1. AlHfNTi2 (space group #123): DFT-r2SCAN electrons per atom (filled shells, Hf 5d) 3.1, band centre from the Fermi level (filled shells, Hf 5d) -2.53 eV, electrons per atom (filled shells, Ti 3d) 2.8, band centre from the Fermi level (filled shells, Ti 3d) -2.05 eV, electrons per atom (filled shells, Al 3p) 2.5, band centre from the Fermi level (filled shells, Al 3p) -2.64 eV
2. CoCrHf (space group #38): DFT-r2SCAN magnetisation 0.56 T, spin polarisation at Fermi level 2 %
3. AuBiKRb (space group #11): DFT-HSE06 calculated smallest direct gap 1.474 eV
4. CaPtZn2 (space group #63): DFT-r2SCAN unscreened plasma energy of free electrons 4.87 eV, least unscreened plasma energy over polarisations 3.28 eV, lowest plasmon 10.71 eV, plasmonic quality −ε1/ε2 at 633 nm 0.73, sunlight absorbed by an opaque piece 33 %, daylight through a 10 nm film 29 %
5. Ca2LiPSe (space group #123), (001) plane strained biaxially by -4.5%, remaining dimensions unchanged: DFT-PBEsol (remark: without LO-TO splitting) highest zone-center phonon frequency 714 cm-1
6. Bi2Pd9Te (space group #123): DFT-r2SCAN permittivity at 633 nm (ε1) -4.7, permittivity at 633 nm (ε2) 34
7. Bi3SbSe6 (space group #11), p-type conduction: r²SCAN with spin–orbit coupling (remark: The undoped crystal's own electrons and holes change the coefficient by 10 μV/K or more up to 10¹⁸ per cm³ at 600 K and up to 10¹⁹ at 900 K, and the second set's often at heavier doping and lower temperature too. Those values, of which some even have their sign reversed, hang on the gap, and on giving electrons and holes the same relaxation time. r2SCAN usually makes a gap too narrow. HSE06 gives these bands a gap of 0.86 eV) Seebeck coefficient at 300 K (doping 1e+18 per cm³) 582 μV/K, Seebeck coefficient at 300 K (doping 1e+19 per cm³) 385 μV/K, Seebeck coefficient at 300 K (doping 1e+20 per cm³) 199 μV/K, Seebeck coefficient at 300 K (doping 1e+21 per cm³) 44 μV/K
8. BiRh2Se2 (space group P21/m): DFT-r2SCAN mean Bader charge (Bi) 0.50 e, mean Bader charge (Rh) -0.03 e, mean Bader charge (Se) -0.22 e
9. C10H8I2N2Pt (space group #15): rVV10 (remark: doubtful) mean electron effective mass 2.73 m_e
10. Cl5CsMnZn (space group #15): r²SCAN+U+rVV10 electrons per atom (filled shells, Cs 5p) 6.0, band centre from the valence band top (filled shells, Cs 5p) -6.24 eV, electrons per atom (filled shells, Zn 3d) 10, band centre from the valence band top (filled shells, Zn 3d) -5.49 eV, electrons per atom (filled shells, Mn 3d) 5.2, band centre from the valence band top (filled shells, Mn 3d) -2.69 eV
11. FeMg2Sc2 (space group #139): DFT-r2SCAN interband ε2 (0.5 eV) 58, interband ε2 (0.75 eV) 36, interband ε2 (1 eV) 31, interband ε2 (1.25 eV) 31, interband ε2 (1.5 eV) 33, interband ε2 (2 eV) 19
12. As4Ba2Sr (space group #43), Ba vacancy defect, growth conditions giving the lowest defect formation energy: r²SCAN+rVV10 with HSE06 band edges (remark: further charges may be stable) formation energy with Fermi level at valence band top (charge -2) 3.21 eV
13. (331) cubic potassium fluorosilicate surface (space group #225), outermost layer 2 F, subsurface KF: DFT-r2SCAN outer atoms move out from slab middle (F) -0.10 Å
14. ordered Sc2Ge0.5Si0.5C (space group #187): DFT-r2SCAN absorption of a small sphere in water (400 to 700 nm) 19 μm²/μm³, absorption of a small sphere in water (700 to 1350 nm) 5.5 μm²/μm³
15. AuSbTe (space group #15), temperature: 600, doping: 19: scattering in proportion to the density of states in r²SCAN with spin-orbit coupling Seebeck coefficient with 10¹⁹ electrons per cm³ at 600 K, with scattering in proportion to the density of states -223 μV/K, Seebeck coefficient with 10¹⁹ holes per cm³ at 600 K, with scattering in proportion to the density of states -133 μV/K
16. AlTb (space group #57): DFT-r2SCAN formation energy -0.49 eV/atom